DFT results

| compound | theory | remark | result |
|---|---|---|---|
| hexagonal Tm(0001)/4H SiC(0001)B stack, fit 2 | r2SCAN+rVV10 | this method failed a lab check: work of separation | W_sep 4.95 J/m² |
| β-Li3Sb(110)/cubic CrN(100) stack | r2SCAN+rVV10 | - | W_sep 0.901 J/m²; shortest nearest-neighbour distance across the interface 1.94 angstrom; interface dipole Δ 0.310 eV |
| cubic NaBr(110)/monoclinic La2SiO5(010) stack | r2SCAN+rVV10 | - | W_sep 0.640 J/m²; shortest nearest-neighbour distance across the interface 2.24 angstrom; interface dipole Δ 0.545 eV |
| Al3Sc(111) deposited on CuAl2-structured Ta2Si(112) | r2SCAN+rVV10 | - | W_sep 3.18 J/m²; W_ad (capped at 2γ_metal) 3.00 J/m²; angle of contact 0 °; film–substrate separation 2.05 angstrom |
| Pm-3m NbIr3(110) on Fm-3m Mg2Ge(110) | r2SCAN+rVV10 | this method failed a lab check: work of separation | W_sep 3.62 J/m² |
| hcp Er(0001)/α-Th(111) stack | r2SCAN+rVV10 | - | W_sep 2.52 J/m²; shortest nearest-neighbour distance across the interface 3.50 angstrom; ΔΦ (film relative to the substrate) -0.169 eV |
| hexagonal Mg(0001)/trigonal SrZn2As2(0001) stack | r2SCAN+rVV10 | this method failed a lab check: work of separation | W_sep 0.905 J/m² |
| face-centered cubic Ag(100)/orthorhombic ThS2(100) stack | r2SCAN+rVV10 | this method failed a lab check: work of separation | W_sep 0.849 J/m² |